GeSi₃C₃Sn (P3m1) | PBE+D3(BJ) | conventional cell volume: 111.1 Å³ | number of formula units Z: 1 | volume per atom: 13.89 Å³
cubic MnKF₃ | SevenNet-0 (machine-learned potential) | conventional cell volume: 77.50 Å³ | number of formula units Z: 1